Calculated properties

trigonal potassium hexafluorogermanate, temperature: 300 K; r2SCAN meta-GGA; κ_lat (a axis): 1.2 W/m·K; κL along b: 1.2 W/m·K; lattice thermal conductivity along the c axis: 1.1 W/m·K
Ca3IrIn3Sn2 (P-62m); r2SCAN meta-GGA; atomic volume: 25.0 A^3/atom
SrHfF6 (P21/c, #14); r2SCAN meta-GGA; rms atomic displacement of strontium per Cartesian direction at 298 K: 0.108 Å; rms atomic displacement of hafnium per Cartesian direction at 298 K: 0.095 Å; rms atomic displacement of fluorine per Cartesian direction at 298 K: 0.152 Å
HgCd3Se2Te2 (P3m1, #156); DFT (PBEsol); lowest Γ-point phonon frequency excluding acoustic modes (imaginary reported as negative): 21.23 cm^-1
Ba2La2Se5 (Cmce, #64), (100) surface, Ba-terminated, with 2 Se beneath; r2SCAN+rVV10; surface formation energy: 0.59 J m-2
Ba5InI4 (I4/m); r2SCAN+rVV10; zz component of the In electric-field-gradient tensor in its principal axis system: 4.54 ×10²¹ V/m²; asymmetry parameter of the electric field gradient at In: 0.00; unsigned quadrupole coupling constant (QCC) of In: 84.7 MHz; highest-frequency In NQR line: 14.1 MHz; zz component of the I electric-field-gradient tensor in its principal axis system: -2.81 ×10²¹ V/m²; asymmetry parameter of the electric field gradient at I: 0.85
CaFe2Si4O12 (C2, #5), (11-1) surface, terminated by 0.5 Ca (out of CaO), with O beneath, from the bulk band edges; HSE06 hybrid DFT; E_vac − E_CBM: 3.70 eV
C8H7IO4 (Fdd2, #43); r2SCAN+rVV10; energy above hull (E_hull): 310 meV per atom; cohesive energy (E_coh): 4.85 eV per atom; crystal density: 2.17 g/cm³; SOC-corrected formation energy: -0.301 eV per atom
BaPd2Se4 (P21/m, #11), (001) surface, BaSe-terminated, with Se beneath, from the bulk band edges; HSE06 hybrid DFT; E_vac − E_CBM: 2.71 eV
LiInMo3O8 (P3m1, #156), indium-site tin, defect formation energy minimized over growth conditions; r2SCAN with HSE06 band edges (remark: further charges may be stable); defect formation energy of the +1 charge state for EF at the valence band edge: -1.46 eV
Mg3WN4 (Pmn21); r2SCAN meta-GGA; energy above hull (E_hull): 0.0 meV per atom; cohesive energy (E_coh): 5.11 eV per atom; crystal density: 5.05 g/cm³; SOC-corrected formation energy: -1.069 eV per atom
C15H13NO (Cc); r2SCAN+rVV10; minimum hydrogen–nitrogen bond distance d_min: 1.02 Å; minimum carbon–hydrogen bond distance d_min: 1.08 Å; minimum carbon–oxygen bond distance d_min: 1.23 Å; nearest-neighbour C–C distance: 1.38 Å
Rb2Ge2Se5 (P-43m, #215); r2SCAN+rVV10; atomic volume: 37.6 A^3/atom
SrZnOS (strontium zinc oxysulfide) (R3m, #160); rev-vdW-DF2; crystal density: 4.30 g/cm³; energy relative to competing phases: 58 meV per atom
CuUO4 (copper uranate) (P21/c, #14); r2SCAN meta-GGA; 11 component of the elastic stiffness tensor in Voigt notation: 192 GPa; 12 component of the elastic stiffness tensor in Voigt notation: 101 GPa; 13 component of the elastic stiffness tensor in Voigt notation: 84.2 GPa; 22 component of the elastic stiffness tensor in Voigt notation: 157 GPa; 23 component of the elastic stiffness tensor in Voigt notation: 94.8 GPa; 33 component of the elastic stiffness tensor in Voigt notation: 169 GPa
GdInO2 (C2/c, #15); r2SCAN meta-GGA; crystal density: 7.43 g/cm³; energy relative to competing phases: 362 meV per atom; cohesive energy (E_coh): 5.38 eV per atom
HfSiO4 glass, hafnium-site iridium; HSE06 hybrid DFT (remark: this method missed its lab check; a learned potential made the glass); standard deviation over sites of the vertical charge transition level above the VBM, charge +1 to 0: 0.51 eV; standard deviation over sites of the vertical charge transition level above the VBM, charge 0 to +1: 0.28 eV; standard deviation over sites of the vertical charge transition level above the VBM, charge 0 to -1: 0.29 eV; standard deviation over sites of the vertical charge transition level above the VBM, charge -1 to 0: 0.41 eV; standard deviation over sites of the vertical charge transition level above the VBM, charge -2 to -1: 0.33 eV; standard deviation over sites of the vertical charge transition level above the VBM, charge -2 to -3: 0.42 eV
La4GeSb2 (I-42d, #122); r2SCAN+rVV10; calculated fundamental gap including spin–orbit effects: 0.00 eV
GaScIn2N4 (Cm); DFT (PBEsol); lowest Γ-point phonon frequency excluding acoustic modes (imaginary reported as negative): 102.2 cm^-1; mean high-frequency relative permittivity: 9.585; mean long-wavelength refractive index: 3.096
AgAl5 (Pmmm); r2SCAN meta-GGA; hyperbolic spectral bandwidth Δ(ħω): 0.00 eV; average interband ε₂ between 800 and 2500 nm: 61
V4CrSi3 (I4/mcm, #140); r2SCAN meta-GGA; bulk modulus K: 190 GPa
LaF3 (P63/mmc), +2% uniaxial strain along [0001]; r2SCAN meta-GGA (remark: doubtful: the pseudopotential, basis or grid may have caused an error); calculated band gap: 8.44 eV [experiment: unstrained LaF3 (P-3c1): band gap = 9.7 eV]
6H-zinc sulfide (P63mc, #186), (11-20) surface, ZnS-terminated, with ZnS beneath; r2SCAN meta-GGA; surface formation energy: 0.53 J m-2
MoP (P-6m2), +0.75% shear strain between [11-20] and [1-100]; WC; near-Fermi-level density of states (DOS, window half-width ≈ 0.2 eV): 0.408 states/eV per atom; mean Fermi speed: 6.003 10⁵ m/s